Computed values

We ran HSE06 on Al on Si's site next to B on Si's site in HfSiO4 (I41/amd) (remark: Al_Si–B_Si can rearrange into a lower defect) and found that its pairing energy for E$_{F}$ = E$_{v}$ + E$_{g}$/2 (isolated defects minus complex) is -0.26 eV, its pairing energy for n-type limit, E$_{F}$ = E$_{c}$ (isolated defects minus complex) is -0.26 eV and its pairing energy for neutral pair from neutral constituents (isolated defects minus complex) is 0.73 eV.
When a sulfur atom occupying an oxygen lattice site neighboring a hafnium-site vacancy in monoclinic HfO$_{2}$ is calculated with HSE06 (remark: S_O–v_Hf(0) can rearrange into a lower defect; S_O–v_Hf can rearrange into a lower defect; the host may rearrange around v_Hf(0)), the pairing energy for (S$_\text{O}$-V$_\text{Hf}$)$^{0}$ from S$_\text{O}^{0}$ + V$_\text{Hf}^{0}$ (isolated defects minus complex) is 7.23 eV.